| Compound | Symmetry | Case | Method | Remark | Result |
|---|---|---|---|---|---|
| CoMn2SiO4 | Cm | - | r²SCAN+U | - | mean Co spin moment together with the spin it induces in its surroundings 1.6 Bohr magnetons; mean Mn spin moment together with the spin it induces in its surroundings 4.7 Bohr magnetons |
| Y17Zr2N21 | P4/mmm | - | DFT-r2SCAN | - | density of states at the Fermi level 0.14 per eV per atom |
| hexagonal lanthanum(III) phosphate | P6₂22, no. 180 | - | DFT-r2SCAN | - | powder SHG coefficient 0.00 pm/V; largest nonlinear optical coefficient d with fundamental and second harmonic polarised in the same direction 0.00 pm/V |
| LaLuRu2O6 | R3 | - | DFT-r2SCAN | - | D_calc 7.910 g/cm³; average nearest-neighbour interatomic distance 2.104 angstrom; unit-cell parameter a 5.433 angstrom; length of lattice vector c 15.08 angstrom; average of the 6 shortest interatomic distances from the Lu site 2.197 angstrom |
| MAX-phase GaMo₂C | - | - | DFT-HSE06 | - | lowest optical phonon frequency at Γ (imaginary shown as negative) 81.41 cm-1 |
| monoclinic AlV₈Ge₂ | C2/m, no. 12 | - | DFT-r2SCAN | - | enthalpy of formation -0.28 eV/atom |
| monoclinic FeMgF₅ | P2₁/c, no. 14 | - | r²SCAN+U | - | vibrational free energy at 50 K 55 meV per atom; vibrational free energy at 100 K 54 meV per atom; vibrational free energy at 200 K 43 meV per atom; vibrational free energy at 298 K 24 meV per atom; vibrational free energy at 600 K -72 meV per atom; vibrational free energy at 1000 K -257 meV per atom |
| tetragonal ordered MgTe₀.₅Se₀.₅ | I4̄2d, no. 122 | - | r²SCAN+rVV10 | - | slope of ω(P) for the highest-energy phonon 7.8 cm-1/GPa; −∂ln ν/∂ln V for the topmost phonon mode 1.12; minimum mode Grüneisen parameter for frequencies at or above 50 cm-1 -1.8; bulk modulus (K) 44 GPa |
| orthorhombic NdTe₂Se | Cmcm, no. 63 | - | r²SCAN+rVV10 | - | modulus of elasticity in shear 27.2 GPa; Young's modulus E 68.9 GPa; Poisson's ratio 0.27; D_calc 6.84 g/cm³; bulk modulus under hydrostatic loading 43.3 GPa; universal anisotropy 2.2 |
| monoclinic CaTlGeBr₅ | C2/c, no. 15 | - | r²SCAN+rVV10 | - | principal component of the electric field gradient at the thallium site 8.73 ×10²¹ V/m²; Tl-site field-gradient asymmetry parameter 0.02; principal component of the electric field gradient at the calcium site 1.86 ×10²¹ V/m²; Ca-site field-gradient asymmetry parameter 0.45; Ca NQCC (absolute value) 1.83 MHz; highest-frequency Ca NQR line 0.384 MHz |
| CaRhTeO6 | P312 | - | DFT-r2SCAN | - | enthalpy of formation -1.61 eV/atom |
| monoclinic NaCaSiO₄H | P2₁, no. 4 | - | DFT-HSE06 | - | electronic dielectric constant 2.55; refractive index 1.60; Δn 0.041; below-bandgap Fresnel reflectance 0.053; electronic polarizability α_e 7.55 Å³ per formula unit |
| hexagonal ordered W₀.₂₅Mo₀.₇₅S₂ | P6̄m2, no. 187 | - | DFT-r2SCAN | - | hole polaron coupling constant α 0.010; dimensionless Fröhlich coupling strength for conduction electrons 0.0077 |
| monoclinic VAlO₃ | P2₁/m, no. 11 | - | r²SCAN+U | - | avg. Bader vol. (Al) 3.3 Å3; avg. Bader vol. (V) 9.0 Å3; avg. Bader vol. (O) 13.9 Å3 |
| orthorhombic MnLuCsO₃ | Cmcm, no. 63 | - | r²SCAN with spin–orbit coupling | - | magnetic anisotropy constant K 0.19 MJ/m³; magnetic anisotropy ΔE 0.14 meV per magnetic atom |
| ZrNbCu | P4/nmm | - | DFT-r2SCAN | - | width of the photon-energy range with indefinite permittivity 0.00 eV; chroma 0.0; L* value 79.5; redness (a*) 0.00; b* value 0.0; minimum plasma frequency over polarization directions 3.51 eV |
| KNbN2 | Pbca | - | DFT-HSE06 | - | calculated E_g 3.18 eV |
| Na2Ba6Nb2O9(PO4)2 | P-3m1 | - | DFT-r2SCAN | has imaginary modes; without LO-TO splitting | highest phonon wavenumber at q = 0 (without LO–TO splitting) 1102 cm-1 |
| tetragonal Pd₉CrSb₂ | P4/mmm, no. 123 | - | DFT-r2SCAN | - | abs(m_spin) on Cr (SOC) 3.53 Bohr magnetons |
| Sb4Se3 | R-3m | - | r²SCAN+rVV10 | - | electronic density of states N(E_F) with SO coupling 0.019 per eV per atom |
| monoclinic Nb₂Mg₂Se₇ | C2/m, no. 12 | - | HISS+SOC | - | calculated E_g 1.04 eV |
| CdTe(110) covered by VSi₂ | - | - | DFT-r2SCAN | - | specific interfacial energy 1.54 J m⁻² |
| cubic SnTi₃ | Pm3̄n, no. 223 | - | MS2 | doubtful: the average over energy may be far from the value at the Fermi level itself, and can even change the other way | average DOS within approximately ±0.2 eV of the Fermi level 1.608 states/eV per atom |
| beta-magnesium pyrovanadate | - | O vacancy, 2i site at (0.32, 0.26, 0.23), under the growth conditions most favorable for the defect | r²SCAN with HSE06 band edges | further charges may be stable | defect formation energy with E_F halfway between the VBM and CBM 0.15 eV |
| tetragonal ordered CdTe₀.₅Se₀.₅ | P4̄m2, no. 115 | Te vacancy | r²SCAN+rVV10 with HSE06 band edges | further charges may be stable | ZPL of the conduction-band-to-defect transition (initial charge state +1) 0.99 eV; average phonon energy ⟨ħω⟩ for electron trapping at a defect of charge +1 10 meV; classical electron capture barrier ΔE_b (initial charge +1) 0.01 eV |
| rhombohedral In₄MgY₃Te₈ | R3̄m, no. 166 | - | r²SCAN+rVV10 | - | imaginary dielectric function ε_2 (interband only) at 0.5 eV 6.2; imaginary dielectric function ε_2 (interband only) at 0.75 eV 2.1; imaginary dielectric function ε_2 (interband only) at 1 eV 1.9; imaginary dielectric function ε_2 (interband only) at 1.25 eV 2.0; imaginary dielectric function ε_2 (interband only) at 1.5 eV 3.0; imaginary dielectric function ε_2 (interband only) at 2 eV 3.7 |
| monoclinic calcium orthosilicate | P2₁/m, no. 11 | - | DFT-HSE06 | - | calculated E_g 6.45 eV |
| HfTi2Ge2 | P4/mbm | (101) surface, 12.2 Å film | DFT-HSE06 | - | calculated E_g 0.00 eV |
| cubic Ni₇Zr₄Ge₆ | Im3̄m, no. 229 | - | DFT-r2SCAN | - | ε_1 at 633 nm 4.1; imaginary relative permittivity (2nk) at 633 nm 21 |
| tetragonal Zn₃AuPd₄La₂ | P4̄m2, no. 115 | - | DFT-r2SCAN | - | imaginary dielectric function ε_2 (interband only) at 3 eV 11; imaginary dielectric function ε_2 (interband only) at 5 eV 4.6 |
| Ac4GeTe3 | Cmmm | (010) surface | DFT (LDA) | - | surface energy σ 0.59 J m⁻² |
| triclinic AlPS₃Se | P1, no. 1 | (001) biaxial strain, ε = +1.6% | DFT-PBEsol | - | lowest optical phonon frequency at Γ (imaginary shown as negative) 75.28 cm-1; ε_∞ (isotropic average) 5.777; static refractive index n(0) averaged over directions 2.404 |